DFT results

1. monoclinic C6H10Cl4CuN8 in P21/c: r2SCAN+rVV10 computed band gap 1.31 eV
2. Rb4Cu2BiAs in Amm2: r2SCAN+rVV10 hole mass (along c) 0.78 m_e, hole mass (along a) 0.85 m_e, hole mass (along b) 21 m_e